DFT results

Task: estimate the revPBE+D3(BJ) result for beta-aluminum hydride.
Answer: volume of the unit cell (Z = 16) 714.1 Å³